Simulation summary

When Ru2Si [Fm-3m] (at 8 GPa) is calculated with DFT-PBEsol, the lowest zone-centre optic mode frequency (negative when imaginary) is 205.4 cm⁻¹.
We ran r2SCAN+rVV10 shifted to the HSE06 gap on Al₂S₂IBr [Cm] and found that its real part of the refractive index at 589 nm with the electric field 51° off the a axis is 2.00, its real part of the refractive index for E ∥ b at 589 nm is 2.05 and its 589 nm refractive index for polarization 28° off the c-axis is 2.15.
We ran DFT-r2SCAN on TiTaCrIr [F4̄3m] and found that its ε2 at 0.5 eV excluding the intraband (Drude) term is 32, its ε2 at 0.75 eV excluding the intraband (Drude) term is 37, its ε2 at 1 eV excluding the intraband (Drude) term is 29, its ε2 at 1.25 eV excluding the intraband (Drude) term is 37, its ε2 at 1.5 eV excluding the intraband (Drude) term is 50 and its ε2 at 2 eV excluding the intraband (Drude) term is 44.
We ran OFR2 on Pt₈AlSnGe₆ [Pm] and found that its volumetric mass density is 13.47 g/cm^3 and its density of states at the Fermi level is 0.25 per eV per atom.
When palladium dioxide [P6₃mc] is calculated with r2SCAN+rVV10 (remark: without LO-TO splitting), the highest-frequency Γ mode without LO–TO splitting is 617 cm⁻¹.
When K₂MgZrSe₃S [C2/m] (C2/m ordered phase, 50% dissimilar pairs) is calculated with DFT-PBEsol, the electron effective mass m* is 0.44 m_0.
We ran DFT-r2SCAN on Sr2MgPd3Ga4 [P-4m2] and found that its σ_abs/V for a small spherical nanoparticle in water at λ = 400–700 nm is 35 μm²/μm³ and its σ_abs/V for a small spherical nanoparticle in water at λ = 700–1350 nm is 4.0 μm²/μm³.
When EuNpP₂ [R3̄m] is calculated with DFT-r2SCAN, the N(EF) with SOC is 1.36 per eV per atom.
We ran HSE06 + spin-orbit coupling on free holes in Hf(AsO₄)F [C2/m] (remark: The holes are so heavy that they may hop rather than move in bands, which the calculation assumes) and found that its largest ratio of power factor to scattering time at 300 K is 15 ×10¹⁰ W/(m K² s), its largest ratio of power factor to scattering time at 600 K is 18 ×10¹⁰ W/(m K² s) and its largest ratio of power factor to scattering time at 900 K is 19 ×10¹⁰ W/(m K² s).
When NaAmIrH₆ [F4̄3m] is calculated with DFT-r2SCAN, the ΔE_hull is 0.0 meV/atom, the atomization energy per atom is 3.30 eV/atom, the volumetric mass density is 7.76 g/cm^3 and the formation enthalpy with spin-orbit coupling is -0.561 eV/atom.
We ran DFT-HSE06 on CsCo₂PuBr₈ [R3̄] and found that its magnitude of the largest Pu magnetic moment within atomic spheres is 4.80 μB and its magnitude of the largest Co magnetic moment within atomic spheres is 2.59 μB.
When Zr3N4 [Fd-3m] (temperature: 300, mass of: N, mass: 1.0) is calculated with Boltzmann equation in r2SCAN, with N's mass set to 1, the average lattice thermal conductivity at 300 K (BTE, r2SCAN) with the atomic mass of one element changed is 15.08 W/m-K, the r2SCAN Boltzmann-transport lattice thermal conductivity κl along the best-conducting direction at 300 K after mass substitution on one element is 15.08 W/m-K, the lowest directional κL at 300 K (r2SCAN, phonon BTE, mass of one element altered) is 15.08 W/m-K, the ratio of κph along the most conductive direction to that along the least conductive at 300 K with one element assigned a different mass (Boltzmann transport, r²SCAN meta-GGA) is 1.00, the mean phonon thermal conductivity of the isotopically pure crystal at 300 K from the Boltzmann transport equation in r2SCAN, with the mass of one element altered is 15.60 W/m-K and the mean phonon Γ/ω at 300 K (r2SCAN BTE, atomic mass of one species altered) is 0.96 %.
We ran DFT-r2SCAN on Ba2CuO3 [Immm] (-1.5% biaxial strain in the (001) plane) and found that its density of states within about 0.2 eV of the Fermi energy is 0.115 states/eV per atom, its energy relative to the unstrained structure is 3.868 meV/atom and its half-trace of the in-plane stress tensor (compression negative) is -2.509 GPa.
We ran r2SCAN and PBEsol+U on copper(III) oxide [R3̄c] and found that its highest longitudinal-optic (LO) polar mode frequency is 529 cm⁻¹.
We ran DFT-r2SCAN on RuCoAl₂ [Cmmm] and found that its density of states within about 0.2 eV of the Fermi energy is 0.520 states/eV per atom.
When La₂AgAu [Pm] is calculated with DFT-r2SCAN, the density of states at the Fermi energy is 0.65 per eV per atom.
We ran HISS on AgZnVO₄ [I4̄] and found that its lowest zone-centre optic mode frequency (negative when imaginary) is 67.21 cm⁻¹.
We ran HSE06+D3 on a two-dimensional crystal of Bi₂Sb₄SeTe₈ [Cm] (layer count 2) and found that its cleavage energy is 0.26 J m-2.
When free holes in GeIr₂Se₅ [P2/m] is calculated with HSE06 + spin-orbit coupling, the thermoelectric power at 300 K and a carrier density of 1e+18 cm⁻³ is 635 uV/K, the thermoelectric power at 300 K and a carrier density of 1e+19 cm⁻³ is 438 uV/K, the thermoelectric power at 300 K and a carrier density of 1e+20 cm⁻³ is 250 uV/K and the thermoelectric power at 300 K and a carrier density of 1e+21 cm⁻³ is 85 uV/K.
When amorphous Ge23Sb11Se66 is calculated with r2SCAN+rVV10 (remark: a learned potential made the glass), the ε∞ is 6.99 and the ε(0) is 11.6.
We ran HISS on CoPd5Cu6Sn4 [Fmmm] and found that its net spin moment is 0.12 Bohr magnetons per atom.
When a (11̄1)-oriented surface of TiSnF₆ [P1] is calculated with DFT-r2SCAN (remark: may be polar), the specific surface energy is 0.39 J m-2.
When double perovskite Ba₂ScTaO₆ is calculated with DFT-r2SCAN, the position of the strongest infrared absorption band is 215 cm⁻¹, the integrated intensity of the strongest infrared absorption band is 8792 km/mol, the total integrated IR intensity is 13227 km/mol and the highest longitudinal-optic (LO) polar mode frequency is 693 cm⁻¹.
We ran DFT-r2SCAN on the (11-20) surface of Mg2Rh3Te [P-3m1] (ending in Mg2Rh3Te over Mg2Rh3Te) and found that its electron work function is 4.27 eV.